Computed values

* MgAgPt3Si (space group R3m): PET-OMAD-S (machine-learned potential) cell volume (hexagonal axes, Z = 3) 283.9 Å³
* ZrSnO4 (space group Cmmm): r2SCAN cell volume 150.2 Å³, number of formula units Z 2
* GaAlBP3 (space group Imm2): LDA cell volume 201.3 Å³, number of formula units Z 2, volume per atom 16.77 Å³
* Ba2Os2Cu4P5 (space group I4/mmm): PBEsol cell volume (Z = 2) 462.0 Å³
* orthorhombic Hf1 Pb2 S6 Sn1 (space group Amm2): MACE-MPA-0 (machine-learned potential) (remark: doubtful: it relaxed to a cell whose proportions differ from the given one's by over 8%) cell volume (Z = 2) 535.1 Å³
* CdTe (space group Pnma): PBEsol cell volume 256.7 Å³, number of atoms in the cell 8
* trigonal Al3 As1 Ga1 P3 (space group P3m1): r2SCAN cell volume (8 atoms) 168.5 Å³
* orthorhombic Mo2 P4 Ta1 W1 (space group Pmm2): PET-OMat-S (machine-learned potential) cell volume 119.2 Å³, number of formula units Z 1
* LuAu2 (space group I4/mmm): vdW-DF3-opt2 cell volume (6 atoms) 118.4 Å³
* zinc-blende GaSb (space group F-43m): PET-MAD-S 1.6 (machine-learned potential) cell volume 231.3 Å³, number of atoms in the cell 8
* monoclinic Mo3 Te8 Zr1 (space group Pm): rVV10 cell volume 326.9 Å³, number of formula units Z 1
* monoclinic As1 In2 P1 (space group C2/m): PET-OMAD-S (machine-learned potential) cell volume 431.9 Å³, number of formula units Z 4, volume per atom 26.99 Å³
* tetragonal K2 O5 Sr1 W1 (space group P4/nmm): r2SCAN cell volume 299.7 Å³, number of atoms in the cell 18
* tetragonal Cl4 K1 Tl3 (space group P4/mmm): r2SCAN+rVV10 cell volume (8 atoms) 216.0 Å³
* NaCeRhH6 (space group F-43m): r2SCAN cell volume (Z = 4) 383.4 Å³, volume per atom 10.65 Å³
* zinc-blende SiGe (space group F$\bar{4}$3m): optB88-vdW cell volume 177.7 Å³, number of formula units Z 4, volume per atom 22.21 Å³
* tetragonal Nb1 O8 Si2 Zr1 (space group I$\bar{4}$m2): PBEsol cell volume 257.5 Å³, number of atoms in the cell 24
* Mg4LaIr2 (space group P42/mnm): r2SCAN cell volume (14 atoms) 284.2 Å³
* tetragonal Ag1 Cu7 (space group P4/mmm): SevenNet-l3i5 (machine-learned potential) cell volume 101.2 Å³, number of formula units Z 1, volume per atom 12.64 Å³
* Zr5Hg3 (space group P4/mmm): r2SCAN cell volume 175.5 Å³, number of formula units Z 1, volume per atom 21.94 Å³
* trigonal Cl7 Nb3 Te1 (space group P$\bar{3}$m1): PET-OMAD-S+D3(BJ) (machine-learned potential) cell volume (22 atoms) 480.9 Å³
* tetragonal Ag1 Ir1 Ni6 (space group P4/mmm): HSE06 cell volume 98.54 Å³, number of atoms in the cell 8
* tetragonal Cu2 Te4 W1 (space group I$\bar{4}$2m): r2SCAN+rVV10 cell volume 389.3 Å³, number of atoms in the cell 14
* graphite (C) (space group P63/mmc): vdW-DF-cx cell volume (4 atoms) 34.19 Å³, volume per atom 8.547 Å³
* tetragonal Cs1 Cu1 O2 Rb2 (space group I4/mmm): r2SCAN+rVV10 cell volume (12 atoms) 296.9 Å³
* tetragonal Mn4 Ti1 W3 (space group P$\bar{4}$m2): r2SCAN cell volume (Z = 1) 117.9 Å³, volume per atom 14.74 Å³
* trigonal Hf4 S4 Se6 Sn1 (space group P3m1): r2SCAN+rVV10 cell volume 364.1 Å³, number of formula units Z 1
* trigonal ordered Hg$_{0.5}$Zn$_{0.5}$S (space group P3m1): HSE06 cell volume 91.40 Å³, number of atoms in the cell 4
* rhombohedral ordered Sn$_{0.5}$Ge$_{0.3}$Si$_{0.2}$ (space group R3m): HSE06 cell volume (hexagonal axes) 846.9 Å³, number of atoms in the cell 30
* monoclinic O13 V6 (space group C2/m): r2SCAN cell volume 488.7 Å³, number of formula units Z 2
* CuC2N3 (space group Pnma): HSE06 (remark: doubtful: it relaxed to a cell whose proportions differ from the given one's by over 8%) cell volume (24 atoms) 420.7 Å³
* orthorhombic Al4 As1 N3 (space group Pmm2): PBEsol cell volume (8 atoms) 101.0 Å³, volume per atom 12.62 Å³